DFT results

r2SCAN meta-GGA run on Sc₃Ir₇Si₄ [C2/m, monoclinic] finished: unit cell volume (Z = 2) = 426.4 Å³
r2SCAN meta-GGA run on Be₂UZrN₄ [I4̄, tetragonal] finished: unit cell volume = 169.8 Å³, number of formula units Z = 2
r2SCAN meta-GGA run on TbBiF₆ [Fm3̄m, cubic] finished: unit cell volume = 708.8 Å³, number of atoms in the cell = 32
MACE-MPA-0 (machine-learned potential) run on Ba3HfTi2O9 [Cmmm] finished: unit cell volume (30 atoms) = 410.9 Å³
DFT (PBEsol) run on SrTiO₃ [P4mm, tetragonal] finished: unit cell volume = 59.20 Å³, number of formula units Z = 1
r2SCAN meta-GGA run on MgVBe2 [Pmm2] finished: unit cell volume (Z = 5) = 263.8 Å³
r2SCAN meta-GGA run on RbAuICl [R3m, rhombohedral] finished: unit cell volume (hexagonal axes) = 604.5 Å³, number of atoms in the cell = 12
r2SCAN meta-GGA run on MnTc₂O₆ [P3̄1m, trigonal] finished: unit cell volume (9 atoms) = 87.75 Å³
PET-OMat-S (machine-learned potential) run on BaMoAsO6 [P-31c] finished: unit cell volume = 272.5 Å³, number of atoms in the cell = 18, volume per atom = 15.14 Å³
r²SCAN+rVV10 run on Ca5Sb3 [P63/mcm] finished: unit cell volume (16 atoms) = 487.8 Å³
SCAN run on Ti2CuPdGa2 [P-6m2] finished: unit cell volume (Z = 1) = 87.44 Å³, volume per atom = 14.57 Å³
r2SCAN meta-GGA run on Ba₃RuP₃ [P1, triclinic] finished: unit cell volume = 1565 Å³, number of atoms in the cell = 56
DFT (PBE) run on Zr₃Ti₃In₂C₂ [P4̄m2, tetragonal] finished: unit cell volume = 172.5 Å³, number of formula units Z = 1
SevenNet-0 (machine-learned potential) run on InGaN₂ [P4̄m2, tetragonal] finished: unit cell volume = 55.34 Å³, number of formula units Z = 1
r2SCAN meta-GGA run on Ta₂MoHg [Fm3̄m, cubic] finished: unit cell volume = 284.4 Å³, number of formula units Z = 4, volume per atom = 17.78 Å³
r2SCAN meta-GGA run on CaPtZn [Pnma, orthorhombic] finished: unit cell volume = 235.7 Å³, number of atoms in the cell = 12